formula; symmetry; theory; remark; result
NbTmO₄; #15; r2SCAN meta-GGA; 4f moments left out; magnetic moment 0.00 μB/formula unit
BiHgBaK; #216; HSE06 hybrid DFT; -; magnetic moment per formula unit 0.00 μB
α-UO₃; #164; r2SCAN meta-GGA; -; total magnetic moment 0.00 μB per formula unit
Ga₂Se; #147; r2SCAN+rVV10; -; net moment per formula unit 0.00 μB
Ga₂AgLi₂; #166; r2SCAN meta-GGA; -; magnetic moment 0.00 μB per formula unit
CdNaAs; #194; r2SCAN+rVV10; -; net moment per formula unit 0.00 μB
Bi₂Fe; #140; HSE06 hybrid DFT; other calculations of this phase find no net moment; magnetic moment 2.77 μB per formula unit
BiZnTi₄; #65; r2SCAN meta-GGA; -; net moment 0.00 μB/formula unit